First-principles data

Within DFT (r2SCAN), La2Au4ZnAl3 in P-4m2, #115 is found to have a worst-axis resistivity scaling figure of merit ρ0 × λ of 38.0 ×10⁻¹⁶ Ω m².